Calculated properties

Calculations on SnNi2Sb (P-6m2) (+2.4% biaxial strain parallel to (0001), zero out-of-plane strain) with LAK yield an average DOS within approximately ±0.2 eV of the Fermi level of 0.536 states/eV per atom, a Fermi velocity averaged over the Fermi surface of 6.229 10⁵ m/s, a strain energy of 16.59 meV per atom and a mean biaxial stress (tension positive) of 5.447 GPa.